Calculated properties

DFT (r2SCAN) run on Y5Ge3C [P63/mcm] finished: net magnetic moment = 0.00 μB per formula unit
PBE+U run on chromium iron oxide CrFeO3 [R-3] finished: magnetic moment = 2.0 μB per formula unit
AM05 run on CoNi2Pd2 intermetallic [R3m] (remark: another spin order may be lower) finished: net magnetic moment = 3.76 μB/formula unit
r²SCAN+U+rVV10 run on rubidium copper plutonium bromide RbCuPuBr6 [C2/c] finished: total magnetic moment per formula unit = 4.00 μB